Computed values

PBEsol+DMFT gives tetragonal Ag₂CoSc₃ [P4/mmm, #123] (+0.75% equibiaxial strain in (001)) a coefficient of the T-linear term in the electronic heat capacity of 14.712 mJ/(mol K²).
PBEsol+DMFT gives hexagonal TiSe [P-6m2, #187] a coefficient of the T-linear term in the electronic heat capacity of 1.064 mJ/(mol K²).
PBEsol+DMFT gives TaPd [Pm-3m] a coefficient of the T-linear term in the electronic heat capacity of 5.636 mJ/(mol K²).
PBEsol+DMFT predicts that tetragonal NiCuSrP₂ [I-4m2, #119] has a coefficient of the T-linear term in the electronic heat capacity of 4.500 mJ/(mol K²).
PBEsol+DMFT gives Hf2TiSi6 [C222] a coefficient of the T-linear term in the electronic heat capacity of 8.307 mJ/(mol K²).
PBEsol+DMFT predicts that Y3Ni2AuIn3 [P-62m] has a coefficient of the T-linear term in the electronic heat capacity of 14.958 mJ/(mol K²).
PBEsol+DMFT gives Cr3Si-type PtV₃ a coefficient of the T-linear term in the electronic heat capacity of 21.612 mJ/(mol K²).
PBEsol+DMFT gives tetragonal Al₈Ga₄PtNiLa₂ [I4/mmm, #139] a coefficient of the T-linear term in the electronic heat capacity of 8.30 mJ/(mol K²).
PBEsol+DMFT predicts that HfCoSn [P-62m] has a coefficient of the T-linear term in the electronic heat capacity of 2.883 mJ/(mol K²).
PBEsol+DMFT predicts that orthorhombic ZnNi₂Sc₂ [Immm, #71] (-2.25% equibiaxial strain in (010)) has a coefficient of the T-linear term in the electronic heat capacity of 8.435 mJ/(mol K²).
PBEsol+DMFT gives Ni5Al [Cmmm] (-4.5% uniaxial strain along [001]) a coefficient of the T-linear term in the electronic heat capacity of 47.130 mJ/(mol K²).
PBEsol+DMFT gives hexagonal Fe₃Sc₂Si [P6₃/mmc, #194] a coefficient of the T-linear term in the electronic heat capacity of 97.68 mJ/(mol K²).
PBEsol+DMFT predicts that RuFe2ZnC [P4/mmm] (+2.4% uniaxial strain along [001]) has a coefficient of the T-linear term in the electronic heat capacity of 86.45 mJ/(mol K²).
PBEsol+DMFT gives LaCo2Al [R-3m] (on the lattice of LaPd2Al) a coefficient of the T-linear term in the electronic heat capacity of 30.940 mJ/(mol K²).
PBEsol+DMFT predicts that tetragonal Pd₂Si [I4/mmm, #139] has a coefficient of the T-linear term in the electronic heat capacity of 3.921 mJ/(mol K²). Experiment gives Pd2Si (P-62m) a Sommerfeld coefficient of 1.659 mJ/(mol K²) (low-temperature specific heat).
PBEsol+DMFT predicts that cubic Cu₂NiRh [Fm-3m, #225] has a coefficient of the T-linear term in the electronic heat capacity of 43.00 mJ/(mol K²).